First-principles data

| formula | symmetry | method | remark | result |
|---|---|---|---|---|
| Ca2Ni3 | P-3m1 | PET-OMat-S (machine-learned potential) | - | conventional cell volume (5 atoms) 111.1 Å³; volume per atom 22.22 Å³ |
| MnTiO$_{3}$ | R3c | DFT (PBE) | not the ground state | volume of the unit cell (hexagonal axes, Z = 6) 328.3 Å³ |
| SmSeO3Cl | Pnma | MACE-MPA-0+D3(BJ) (machine-learned potential) | - | unit-cell volume 461.8 Å³; number of formula units Z 4 |
| SnCd$_{4}$S$_{3}$Se$_{2}$ | C2/m | DFT (PBEsol) | - | unit cell volume (20 atoms) 430.0 Å³ |
| C$_{10}$H$_{10}$N$_{4}$O$_{2}$ | P$\bar{1}$ | r²SCAN+rVV10 | - | cell volume V 475.8 Å³; number of atoms in the cell 52 |
| Ca$_{8}$In$_{2}$Ga | C2/m | r2SCAN meta-GGA | - | cell volume 717.0 Å³; number of formula units Z 2 |
| La$_{3}$Ru$_{2}$Ge$_{4}$ | C2/m | r²SCAN+rVV10 | - | conventional cell volume (Z = 2) 398.3 Å³ |
| Ti3NbC2N2 | Pmm2 | rVV10 | - | unit cell volume 86.78 Å³; number of formula units Z 1 |